First-principles data

LiGeTaO₅ (112̄) surface (C2/c, #15), O-terminated, with O and Li beneath
functional: r²SCAN
surface energy: 1.00 J/m2

Y₂Pd₄GaSi₃ (P4̄m2, #115)
functional: r²SCAN
remark: metallic, and in good metals electrons carry most of the heat
bulk over shear modulus: 2.95
longitudinal sound speed: 5.26 km/s
transverse sound speed: 2.54 km/s
mean sound speed: 2.85 km/s
Debye temperature: 328 K
minimum lattice thermal conductivity: 0.86 W/(m K)

Rb₂Ni₃S₄ (Fmmm, #69), at 600 K
functional: r²SCAN
frequency below which heat is carried in 100 nm grains (50%): 65 cm-1
frequency below which heat is carried in 100 nm grains (90%): 177 cm-1

Ga₂ZrI₆ (R3̄, #148), at 300 K
functional: r2SCAN+rVV10
median speed (heat carriers along the worst direction): 0.89 km/s
median lifetime (heat carriers along the worst direction): 13 ps

Cu₂B₂STeSe₂ (C2, #5)
functional: WC
mean electron mass: 0.34 m_e

I4/mmm Ca4As2O(001) on Fm-3m PbSe(100)
functional: r2SCAN+rVV10
work of separation: 1.13 J/m²
shortest distance across: 2.82 Å
interface dipole: -1.21 eV

C₆H₆BrN (P2₁/m, #11), at 3 GPa
functional: PBEsol+D3
remark: doubtful
hole mass (harmonic mean over directions): 3.056 m_e

ilmenite-type ZnSnO3 (R-3), +2.4% uniaxial strain along [0001]
functional: HISS
lowest optical phonon at the zone centre (negative if imaginary): 111.7 cm⁻¹

stannous carbonate (SnCO₃) (Pnma, #62)
functional: r2SCAN+rVV10
electron density of states mass: 2.1 m_e
effective density of conduction states at 300 K: 7.7e+19 per cm³
distance to the next conduction band: 0.33 eV
hole mass: 1.7 m_e
hole density of states mass: 4.3 m_e
effective density of valence states at 300 K: 2.3e+20 per cm³

Sr7CaPd2O12 (R32)
functional: r²SCAN
electron Frohlich coupling: 4.69
electron polaron binding: 252 meV
hole Frohlich coupling: 3.44
hole polaron binding: 179 meV
hole polaron mass: 3.9 m_e
mean longitudinal polar phonon: 50 meV

Ba₃Sr₂Si₂N₆ (C2/c, #15)
functional: r²SCAN
strongest infrared line: 776 cm-1
strongest infrared line's intensity: 2386 km/mol
total infrared intensity: 13812 km/mol
highest polar longitudinal frequency: 853 cm-1

InAlSb₂ (I4̄2d, #122), point defect Ce_In
functional: r2SCAN+rVV10 with HSE06 band edges
unpaired electrons (charge 0): 1

bismuth tetratitanate (Bi₂Ti₄O₁₁) (C2/m, #12), valence-band holes
functional: r2SCAN with spin–orbit coupling
Seebeck coefficient at 600 K (doping 1e+18 per cm³): 708 μV/K
Seebeck coefficient at 600 K (doping 1e+19 per cm³): 510 μV/K
Seebeck coefficient at 600 K (doping 1e+20 per cm³): 312 μV/K
Seebeck coefficient at 600 K (doping 1e+21 per cm³): 121 μV/K

Nb₂CS₂ (R3̄m, #166)
functional: r2SCAN+rVV10
exfoliation energy: 25.3 meV/Å²
exfoliation energy: 47 meV/atom
layer states at Fermi level: 0.29 per eV per atom
layer work function: 5.79 eV
layer thickness between outermost nuclei: 5.63 Å

zirconium trialuminide (ZrAl₃) (Pm3̄m, #221), at 12 GPa
functional: DFT-LDA
lowest optical phonon at the zone centre (negative if imaginary): 249.2 cm⁻¹

Ni₂AlIn (Pmma, #51), +2.4% shear strain between [010] and [100]
functional: MACE-MPA-0 (machine-learned potential)
energy relative to the unstrained cell: 1.178 meV/atom
shear stress: 0.984 GPa